DFT results

At the MACE-MPA-0 (machine-learned potential) level, WAlB$_{4}$ (P6/mmm) shows an E$_{form}$ of -0.08 eV per atom.
At the HSE06 level, SrCuAg (P-6m2) (remark: doubtful) shows an average Fermi velocity of 8.682 10⁵ m/s.
At the r2SCAN level, Ag2PO4 (P21/m) shows a ρλ figure of merit along the worst transport axis of 121 ×10⁻¹⁶ Ω m² and a current spin polarisation P of -96 %.
At the r2SCAN level, MgAg$_{14}$Sb (Amm2) shows an average volume of magnesium atoms by Bader partitioning of 6.2 Å³, an average volume of silver atoms by Bader partitioning of 18.3 Å³ and an average volume of antimony atoms by Bader partitioning of 24.3 Å³.